First-principles data

## Ga16Ir7Zr6 in Fm-3m
r²SCAN results
computed E_gap: 0.0 eV

## K2BeSi4O10 in P21/c
r²SCAN results
computed E_gap: 5.5 eV

## CuGe5Ni4ScTi4 in R3m
HSE06 results
computed E_gap: 0.5 eV

## ordered MgSnP1.5As0.5 in C2
SOGGA results
computed E_gap: 1.1 eV

## Pd5Pt4V in C2/m
r²SCAN results
computed E_gap: 0.0 eV

## MoZn4In8Sn3Sb15Te in Pm
HSE06 results
computed E_gap: 0.0 eV

## S3SeSnV in P3m1
PBEsol+SOC results
computed E_gap: 0.0 eV

## H14N4O6RuS2 in P21/c
HSE06 results
computed E_gap: 4.5 eV